Task: estimate the r²SCAN+rVV10 result for Rb2EuCl4 (space group No. 139).
Answer: saturation magnetisation μ_0M_s 0.33 T

Q: What does DFT (r2SCAN) give for Ce2PuO6 (space group No. 164)?
A: The saturation magnetisation μ_0M_s is 0.39 T.

Task: estimate the DFT (r2SCAN) result for YSc3Ru2 (space group No. 123).
Answer: saturation magnetisation μ_0M_s 0.017 T and spin polarisation P(E_F) 6 %

Q: What does r²SCAN+U+rVV10 give for Rb4LiMn3Br12 (space group No. 229)?
A: The saturation magnetisation μ_0M_s is 0.28 T and the spin polarisation P(E_F) is 100 %.